Task: estimate the r²SCAN+U result for CaCo2O2(PO4)2 (Fddd).
Answer: net spin moment 0.4 μB/atom

Task: estimate the DFT-r2SCAN result for Th2Ge (I4/mcm).
Answer: mean atomic volume 28 Å3/atom

Task: estimate the BLYP result for cubic FeV2O4 (Fd-3m, cubic).
Answer: enthalpy of formation -2.1 eV per atom

Q: What does r²SCAN+rVV10 with HSE06 band edges give for an In_Cd center in orthorhombic HgCd2Te2Se (Cmc21, orthorhombic) (defect formation energy minimized over growth conditions)?
A: The E_f(q = +1, EF = E_VBM) is -0.67 eV and the E_f(q = 0, EF = E_VBM) is 0.33 eV.

Task: estimate the r²SCAN+rVV10 shifted to the HSE06 gap result for monoclinic CuHPO3·2H2O (P21/c, monoclinic).
Answer: direct absorption onset at α = 1 μm⁻¹ 4.41 eV, calculated absorption onset relative to the band gap 0.01 eV, direct absorption onset at α = 10 μm⁻¹ 4.94 eV, α_dir(589 nm) 0.00 per μm and ideal solar cell efficiency η (thickness L = 0.5 μm, direct absorption) 0.0 %

Task: estimate the DFT-r2SCAN result for tetragonal Sr4CaMg (P4/mmm, tetragonal).
Answer: cohesive energy 1.83 eV per atom and D_calc 2.40 g/cc

Q: What does r²SCAN with HSE06 band edges give for a Li_i center in hexagonal LiMg2RuH7 (P63/mmc, hexagonal) (chemical potential limit: equilibrium with host decomposition phases)?
A: The formation energy for EF in the middle of the band gap is -0.65 eV.

Task: estimate the MS-PBEl result for monoclinic V2Sn2SSe7 (Cm, monoclinic).
Answer: electronic DOS in a window of about ±0.4 eV centered on the Fermi energy 0.393 states/eV per atom, spin polarisation in the vicinity of the Fermi level 52.88 % and largest atomic spin magnetic moment 1.359 μB

Q: What does PBEsol+DMFT give for tetragonal Pd3Ni (I4/mmm, tetragonal)?
A: The largest persistent d-electron local moment in the paramagnet is 0.802 μB and the largest instantaneous d-shell magnetic moment is 1.056 μB.

Q: What does DFT-r2SCAN give for rhombohedral magnesium sulphide (R3m, rhombohedral)?
A: The αe is 0.906, the e⁻ polaron binding energy is 49 meV, the polaronic electron mass is 0.33 mₑ, the hole Fröhlich coupling constant is 2.10, the polaron binding energy Ep (holes) is 116 meV and the polaron effective mass mp* (holes) is 2.4 mₑ.

Task: estimate the r²SCAN+U result for Al2V4O9 (C2/c).
Answer: electron effective mass 7.10 mₑ

Task: estimate the HSE06 + spin-orbit coupling result for trigonal Pb2Bi2Se5 (P-3m1, trigonal).
Answer: intrinsic thermopower at room temperature -146 uV/K